{"formula": "cubic Ir3Ge7(100)/cubic LiBr(100) interface", "xc": "r2SCAN+rVV10", "remark": "this method failed a lab check: work of separation", "work of separation W_sep [J/m2]": 0.41}
{"formula": "NiAs-type FeSb", "xc": "r2SCAN", "Fe 3d orbital occupancy per atom": 6.8, "occupied Fe 3d band centre relative to EF [eV]": -2.68, "Sb 5s orbital occupancy per atom": 1.7, "occupied Sb 5s band centre relative to EF [eV]": -9.93, "Sb 5p orbital occupancy per atom": 3.6, "occupied Sb 5p band centre relative to EF [eV]": -3.74}